Simulation summary

Within r2SCAN, SrLa2IrO6 in P21/c is found to have a largest local spin moment inside an integration sphere of 0.49 Bohr magnetons and an E(best non-AM order) − E(best AM order) of -2.4 meV per magnetic atom.
Within r2SCAN shifted to the HSE06 gap, LiYGe2O6 in C2/c is found to have a refractive index at 589 nm normal to the bc plane of 1.74, a refractive index nb at 589 nm of 1.76 and a RI at 589 nm (along c) of 1.76.
Within r2SCAN, TaNbMnB4 in Imm2 is found to have an absolute value of the nuclear quadrupole coupling constant of niobium of 29.8 MHz, a Nb NQR frequency ν_NQR (highest line) of 4.90 MHz, an EFG tensor eigenvalue Vzz for Mn of -2.01 ×10²¹ V/m², an EFG asymmetry (Mn) of 0.40, an absolute value of the nuclear quadrupole coupling constant of manganese of 16.0 MHz and a Mn NQR frequency ν_NQR (highest line) of 4.67 MHz.
Within r2SCAN + spin-orbit coupling, Co3Ni4Rh2 in C2/m is found to have a spin magnetization μ₀M of 1.23 T.
Within HSE06, F-43m InP(110) on P-4m2 AlInAs2(112) [zincblende (110)], fit 2 (remark: not checked against measurements) is found to have a valence band offset ΔEv (positive if lower in the substrate) of -0.23 eV and a conduction band offset ΔEc (positive if lower in the substrate) of -0.25 eV.
Within r2SCAN, Cu3AlSe4 in I-42m is found to have an EFG tensor eigenvalue Vzz for Al of -0.08 ×10²¹ V/m², an EFG asymmetry (Al) of 0.00, an absolute value of the nuclear quadrupole coupling constant of aluminum of 0.296 MHz, an Al NQR frequency ν_NQR (highest line) of 0.089 MHz, an EFG tensor eigenvalue Vzz for Se of 3.68 ×10²¹ V/m² and an EFG asymmetry (Se) of 0.57.
Cu2CdPbS4 in I-42m was studied in PBEsol, where its minimum optical phonon frequency ω_min at the Γ point (imaginary modes negative) equals 62.07 cm-1.
Within r2SCAN+rVV10, Ba2Rh2Sb in C2/c is found to have an interband part of Im ε(ω) at a photon energy of 3 eV of 12 and an interband part of Im ε(ω) at a photon energy of 5 eV of 5.7.
La2Ni2GaAl in Pm was studied in r2SCAN, where its mean atoms-in-molecules (AIM) charge on La equals 1.23 e, its mean atoms-in-molecules (AIM) charge on Ni equals -1.24 e, its mean atoms-in-molecules (AIM) charge on Ga equals -0.55 e and its mean atoms-in-molecules (AIM) charge on Al equals 0.56 e.
Within r2SCAN, CaLaCuAl7 in P4mm is found to have a position of the reflectivity dip of 740 nm and a reflectance at the dip of 58 %.
Within r2SCAN, Ca5Al in Cmmm is found to have a ħω_p (intraband, unscreened) of 2.76 eV, a minimum Drude plasma frequency over polarization directions of 2.46 eV, an energy of the lowest-lying plasmon of 9.64 eV, a localized surface plasmon resonance quality factor −ε1/ε2 at 633 nm of 0.86, a fraction of incident sunlight absorbed by an opaque specimen of 35 % and a luminous transmittance of a 10 nm thick film of 47 %.
Within r2SCAN+D3(BJ), CdBe3S3Se in Pmm2 is found to have a minimum optical phonon frequency ω_min at the Γ point (imaginary modes negative) of 67.56 cm-1, an average high-frequency dielectric constant of 5.361 and a mean long-wavelength refractive index of 2.316.
C8H24AsInSi2 in P-1 was studied in r2SCAN+rVV10, where its m*_DOS (electrons) equals 0.54 m_0, its NC (300 K) equals 9.8e+18 per cm³, its CB1–CB2 separation equals 0.39 eV, its mh* equals 22 m_0, its hole density-of-states effective mass equals 11 m_0 and its effective DOS Nv (T = 300 K) equals 9.4e+20 per cm³.
amorphous Ti67Zr20Ta13 oxide was studied in r2SCAN+rVV10 (remark: a learned potential made the glass; this method failed its lab check; its conductivities tend to be low), where its Allen–Feldman thermal conductivity κAF at T = 600 K equals 1.25 W/mK.
Ni4Pt in I4/m was studied in r2SCAN, where its 450 nm reflectance equals 70 %, its 550 nm reflectance equals 69 %, its 633 nm reflectance equals 71 % and its 650 nm reflectance equals 71 %.
Ga2GeV12S24 in Imm2 was studied in r2SCAN, where its first-neighbor distance r(Ge–S) equals 2.25 angstrom, its first-neighbor distance r(V–S) equals 2.28 angstrom and its first-neighbor distance r(Ga–S) equals 2.29 angstrom.